KNaCu2TeSe (P-3m1), +3.6% shear strain between [11-20] and [1-100] | GGA-PBEsol | strain energy Es 2.672 meV per atom | shearing stress (τ) 1.083 GPa
3R-Lu2CCl2, +2% uniaxial strain along [1-100], other dimensions held | r²SCAN+D3(BJ) | strain energy Es 3.635 meV per atom | uniaxial stress (tension positive) 3.197 GPa
SrCaMg4O6 (C2/m, No. 12), +1.5% biaxial strain in the (001) plane | PET-MAD-S 1.6 (machine-learned potential) | strain energy Es 4.541 meV per atom | ⟨σ∥⟩ (tension positive) 4.010 GPa
Mg4HgS2Se3 (R3m), +1.2% shear strain between [11-20] and [0001] | BEEF-vdW | strain energy Es 0.168 meV per atom | shearing stress (τ) 0.172 GPa
Sn3S4Se2 (C2/m), -4.5% uniaxial strain along [010], other dimensions held | PET-MAD-S 1.6+D3(BJ) (machine-learned potential) | strain energy Es 20.09 meV per atom | uniaxial stress (tension positive) -6.307 GPa
MgCdPt2In2 (P-4m2, No. 115), -1% biaxial strain in the (001) plane | GGA-PBEsol (remark: doubtful) | strain energy Es 1.549 meV per atom
MgRhCo2C (P4/mmm, No. 123), +0.75% biaxial strain in the (001) plane | SevenNet-0 (machine-learned potential) | strain energy Es 1.283 meV per atom | ⟨σ∥⟩ (tension positive) 2.291 GPa
MgHg3S2Te2 (Pm), -0.8% biaxial strain in the (001) plane | r2SCAN meta-GGA | strain energy Es 0.711 meV per atom | ⟨σ∥⟩ (tension positive) -0.474 GPa
In6P3AsSb2 (P3m1), -1.5% uniaxial strain along [1-100] | SG4 | strain energy Es 1.122 meV per atom | uniaxial stress (tension positive) -0.912 GPa
GaN, +4.5% shear strain between [0001] and [1-100] | Tersoff (force field) | strain energy Es 5.896 meV per atom | shearing stress (τ) 3.700 GPa
PbZrO3 (P21/m), +2.4% uniaxial strain along [010] | GGA-PBEsol | strain energy Es 3.121 meV per atom | uniaxial stress (tension positive) 3.179 GPa
FeCoPtNi (P2/m, No. 10), +2% biaxial strain in the (100) plane, other dimensions held | GGA-PBEsol (remark: doubtful) | strain energy Es 15.22 meV per atom
Mg3ZnO4 (Pmmm, No. 47), -3% uniaxial strain along [010], other dimensions held | rigid-ion Morse (force field) | strain energy Es 9.128 meV per atom | uniaxial stress (tension positive) -11.12 GPa
ZrS2 (P63mc, No. 186), +3% uniaxial strain along [11-20], other dimensions held | r²SCAN+D3(BJ) | strain energy Es 8.614 meV per atom | uniaxial stress (tension positive) 3.887 GPa